* SrSn₃O₇ (space group P1̄, triclinic): r2SCAN meta-GGA unit-cell volume 290.6 Å³, number of formula units Z 2, volume per atom 13.21 Å³
* WReTe₄ (space group P6̄m2, hexagonal): rev-vdW-DF2 unit-cell volume (6 atoms) 154.2 Å³, volume per atom 25.70 Å³